Simulation summary

## hafnium pentatelluride (space group Cmcm), (010) face
r²SCAN+rVV10 results
E_vac − E_F: 4.52 eV

## Ti2Pt2In (space group P4/mbm), (100) surface, 7.4 Å film
HSE06 results
E_vac − E_F: 4.14 eV